Crystal & Space group & Method & Remark & Result \\
\hline
AlB2-type molybdenum diboride & - & rev-vdW-DF2 & - & unit cell volume (Z = 1) 26.50 Å³ \\
AuGa2 & Fm-3m & PBE+D3(BJ) & - & unit cell volume 228.7 Å³; number of atoms in the cell 12 \\
NaNbO(P2O7) & P21/c, #14 & r2SCAN meta-GGA & - & conventional cell volume 697.0 Å³; number of formula units Z 4 \\
Li8Mn3Si4O15 & Cm, #8 & r2SCAN+U & - & unit-cell volume 634.8 Å³; number of atoms in the cell 60 \\
Zn2SeTe & R3m, #160 & PET-MAD-S 1.6 (machine-learned potential) & - & cell volume (hexagonal axes) 307.0 Å³; number of formula units Z 3 \\
TiCo8 & I4/mmm, #139 & r2SCAN meta-GGA & doubtful & unit cell volume (18 atoms) 202.6 Å³; volume per atom 11.26 Å³ \\
PrB6 (praseodymium hexaboride) & Pm-3m, #221 & MACE-MPA-0 (machine-learned potential) & not the ground state & unit cell volume (Z = 1) 72.54 Å³ \\
TiO2 (titanium dioxide) & P3221, #154 & DFT (PBEsol) & - & cell volume V (Z = 3) 177.3 Å³ \\
Li3BN2 & I41/amd & r2SCAN meta-GGA & - & unit-cell volume (48 atoms) 443.0 Å³ \\
Sb(BF4)F4 & Cmcm, #63 & rev-vdW-DF2 & - & conventional cell volume (40 atoms) 566.8 Å³ \\
In2AlN3 & P3m1 & r2SCAN meta-GGA & - & unit-cell volume 166.1 Å³; number of formula units Z 2 \\
KNbSe3 & R3m, #160 & rSCAN & - & unit cell volume (hexagonal axes) 414.5 Å³; number of atoms in the cell 15; volume per atom 27.63 Å³ \\
MnReCl6 & P312 & r2SCAN+U & - & cell volume V 210.2 Å³; number of formula units Z 1 \\
YSbS & P4/nmm & r2SCAN meta-GGA & - & unit cell volume 143.4 Å³; number of formula units Z 2 \\
CdHgZn4S6 & P3m1, #156 & r2SCAN meta-GGA & - & unit cell volume 258.6 Å³; number of atoms in the cell 12 \\
CsInW2O8 & P-3m1, #164 & DFT (PBEsol) & - & unit cell volume 243.2 Å³; number of formula units Z 1 \\
fluorite-type vanadium dihydride & - & DFT (PBE) & - & cell volume V (12 atoms) 75.21 Å³ \\
Rh4AuSn3 & P4/mmm, #123 & PET-OMat-S (machine-learned potential) & - & volume of the unit cell (Z = 1) 135.5 Å³ \\
Al (aluminum) & I-43d, #220 & optB88-vdW & - & unit cell volume (12 atoms) 220.9 Å³ \\
Cs3RuOF5 & I4mm, #107 & r2SCAN meta-GGA & - & unit cell volume 431.8 Å³; number of atoms in the cell 20 \\
Rb3Lu2CrO6 & C2/m & r2SCAN meta-GGA & - & conventional cell volume (Z = 2) 362.6 Å³; volume per atom 15.11 Å³ \\
SrLaPt2P2 & P-3m1, #164 & PET-OMAD-S (machine-learned potential) & - & cell volume V 126.5 Å³; number of atoms in the cell 6 \\
Pt2AgB & Cmmm, #65 & DFT (PBEsol) & - & conventional cell volume (Z = 2) 114.7 Å³ \\
LaIr2Al2 & I4/mmm & rev-vdW-DF2 & - & unit cell volume (Z = 2) 191.1 Å³ \\
Y6Sb3AsSe2 & C2, #5 & HSE12s & - & conventional cell volume 644.0 Å³; number of atoms in the cell 24; volume per atom 26.83 Å³ \\
Be3ZnO4 & Pm, #6 & DFT (PBEsol) & - & volume of the conventional unit cell (8 atoms) 64.30 Å³ \\
CdAlSiN3 & P21, #4 & HSE06 hybrid DFT & - & unit cell volume (Z = 2) 135.5 Å³ \\
K2AgGaCl6 & Fm-3m & PET-OMAD-S (machine-learned potential) & - & volume of the conventional unit cell (40 atoms) 995.7 Å³ \\
ordered Hf0.5Ti0.5O2 & P-4m2, #115 & optB88-vdW & - & volume of the conventional unit cell 63.77 Å³; number of atoms in the cell 6 \\
FeAu5 & Cmmm, #65 & DFT (PBEsol) & not the ground state & volume of the conventional unit cell (Z = 2) 195.4 Å³ \\
C14H14N4O4 & P-1, #2 & r2SCAN+D3(BJ) & - & cell volume V (36 atoms) 329.0 Å³ \\
CaPtAu3 & Cmcm, #63 & r2SCAN meta-GGA & - & unit cell volume 403.8 Å³; number of atoms in the cell 20; volume per atom 20.19 Å³ \\